Crystal  Space group  Case  Functional  Remark  Result
C14H8Se2  P21/c  -  r²SCAN+rVV10  -  enthalpy of formation 0.10 eV/atom
BN  F-43m  Be on B's site next to a vacancy of B  DFT (r2SCAN)  Be_B–v_B can rearrange into a lower defect  (0/-) thermodynamic transition level above the valence band edge 0.54 eV; (-/2-) thermodynamic transition level above the valence band edge 2.16 eV
orthorhombic Ca2PN3  Cmce, No. 64  absolute temperature 600 K  DFT (r2SCAN)  -  lattice thermal conductivity 3.9 W/(m K); lattice thermal conductivity κ_pure of isotopically pure material 3.9 W/(m K); lattice contribution to the thermal conductivity with 100 nm grains 3.3 W/(m K); phonon thermal diffusivity D_ph 1.3 mm²/s; isochoric heat capacity Cv 2.95 MJ/(m³ K); mode-heat-capacity-weighted average anharmonic linewidth as a percentage of frequency 3.0
cubic Ga4Sb3As  P-43m, No. 215  arsenic on the gallium site, at the allowed chemical potentials that minimize its formation energy  r²SCAN+rVV10 with HSE06 band edges  further charges may be stable  formation energy at the VBM for charge state +2 1.54 eV; formation energy at the VBM for charge state +1 1.49 eV; formation energy at the VBM for charge state 0 1.77 eV
Tl2MgMnF6  Fm-3m  -  r²SCAN+U shifted to the HSE06 gap  -  static refractive index n(0) 1.76; high-frequency relative permittivity 3.10; refractive index at a wavelength of 589 nm 1.79; Abbe coefficient 37; direct optical absorption onset E_onset at 1 μm⁻¹ 5.58 eV; calculated blueshift of the absorption onset from the bandgap 0.76 eV
rhombohedral Na4Tb3YSe8  R-3m, No. 166  -  r²SCAN+rVV10  -  m_e* (∥ ab) 0.45 mₑ; electron m* (∥ c) 0.67 mₑ
trigonal SrCaPd2Zn2  P-3m1, No. 164  -  DFT (r2SCAN)  -  volume 22.4 Å³/atom
cubic Ag3InTiS4  P-43m, No. 215  -  r²SCAN+rVV10  -  electron effective mass m* 1.20 mₑ